Simulation summary

BiCu3O2(SeO3)2Br (space group Pmmn, #59) by r2SCAN+U+rVV10 => distance to the convex hull 0.0 meV per atom, crystal density 5.75 g/cm3, DFT+SOC formation energy -0.949 eV/atom
Al5As4Sb (space group I-4m2, #119), +1% [001] uniaxial strain, lateral dimensions fixed by DFT-HSE06 => calculated electronic band gap 1.78 eV
Mg2GeSiN4 (space group Pmn21), C on N's site, site 4b at 0.24 0.81 0.09 by DD-RSH-CAM => acceptor ionization energy (0/−1) 2.41 eV, transition level ε(0/−1) measured down from the CBM 2.41 eV
SrY2H8 (space group Immm, #71) by r2SCAN shifted to the HSE06 gap => calculated blueshift of the absorption onset from the bandgap 0.67 eV, photon energy at which the direct absorption coefficient reaches 10 μm⁻¹ 2.77 eV, absorption coefficient at 589 nm from direct transitions 0.00 per μm, ideal solar cell efficiency η (thickness L = 0.5 μm, direct absorption) 10.0 %
C12H9FN2O (space group Cc, #9) by r2SCAN+rVV10 => average electron effective mass 13.00 m_0
Cd4S3Te (space group Cm, #8) by HSEsol+SOC (remark: without LO-TO splitting) => top zone-centre optical mode 289 1/cm
V2CAs MAX phase by DFT-r2SCAN => imaginary part of the interband dielectric function at 3 eV 9.8, imaginary part of the interband dielectric function at 5 eV 15
Pt2SSe2Te (space group P3m1) by rVV10 => near-Fermi-level density of states (DOS, window half-width ≈ 0.2 eV) 0.241 states/eV per atom, G_H 22.03 GPa, VRH-averaged elastic modulus E 57.26 GPa, elastic stiffness c11 127.9 GPa, elastic stiffness c12 50.52 GPa, elastic stiffness c13 26.98 GPa
Li5V(PO4)2F2 (space group P21/c, #14) by r2SCAN+U => Curie–Weiss θ -1.2 K
Sb2Se2Te (space group R-3m), +2% uniaxial strain along [11-20] by HSE06+D3 => calculated electronic band gap 0.77 eV
LaAgAl5 (space group P4/mmm, #123) by DFT-r2SCAN => elastic constant C11 145 GPa, elastic constant C12 15.6 GPa, elastic constant C13 43.3 GPa, elastic constant C33 144 GPa, elastic constant C44 36.1 GPa, elastic constant C66 41.7 GPa
(001) LaPtAl surface (space group Pnma, #62), outermost layer Al, subsurface Pt by DFT-r2SCAN => out-of-plane displacement of outer aluminum atoms (positive away from the slab centre) -0.14 Å
Mg2AgAu5 (space group I4/mmm, #139) by DFT-r2SCAN => calculated energy gap including spin-orbit interaction 0.00 eV
PbZn3O4 (space group P-4m2, #115) by vdW-DF2 => orientationally averaged effective hole mass (harmonic average) 2.302 m_0
Y3AlC (space group Pm-3m, #221) by HSE06+SOC => undoped Seebeck coefficient at 300 K in the density-of-states scattering model 14 uV/K, undoped Seebeck coefficient at 600 K in the density-of-states scattering model 12 uV/K, undoped Seebeck coefficient at 900 K in the density-of-states scattering model 0 uV/K
K2Zn3S4 (space group Ibam, #72) by DFT-r2SCAN => avg. Bader vol. (K) 21.5 Å^3, avg. Bader vol. (Zn) 13.1 Å^3, avg. Bader vol. (S) 30.7 Å^3
AgGe3Te4 (space group Pm, #6) by r2SCAN+rVV10 => bulk resistivity times mean free path along the axis where the product is largest 26.8 ×10⁻¹⁶ Ω m²
Sr2MnAs2 (space group Ibam, #72) by r2SCAN+rVV10 => Sr a-axis RMS displacement at 298 K 0.111 Å, rms displacement of Sr along the b axis at 298 K 0.104 Å, √⟨u_c²⟩ of Sr at 298 K 0.099 Å, Mn a-axis RMS displacement at 298 K 0.094 Å, rms displacement of Mn along the b axis at 298 K 0.101 Å, √⟨u_c²⟩ of Mn at 298 K 0.094 Å
Ti3NbN (space group Pm-3m, #221) by DFT-r2SCAN => avg. Bader vol. (Ti) 11.8 Å^3, avg. Bader vol. (Nb) 25.7 Å^3, avg. Bader vol. (N) 11.4 Å^3
MgTaSbO6 (space group P321, #150) by r2SCAN+rVV10 => average volume per atom 10.8 Å^3/atom
diamond cubic Si (space group Fd-3m), Ga on Si's site next to N on Si's site by DFT-HSE06 => spin magnetic moment in the 0 charge state 0 μ_B
samarium hydroxide sulfate (space group P21/c, #14) by DFT-r2SCAN => first moment of the normalized samarium partial phonon density of states 133 1/cm, first moment of the normalized hydrogen partial phonon density of states 1685 1/cm, first moment of the normalized sulfur partial phonon density of states 698 1/cm, first moment of the normalized oxygen partial phonon density of states 495 1/cm
CaGd2Cu2Al7 (space group R-3m, #166) by DFT-r2SCAN => avg. Bader charge (Ca) 1.36 e, avg. Bader charge (Gd) 1.17 e, avg. Bader charge (Cu) -1.74 e, avg. Bader charge (Al) -0.03 e
SrMg5Bi4 (space group P-3m1, #164) by r2SCAN+rVV10 => bulk modulus B 40 GPa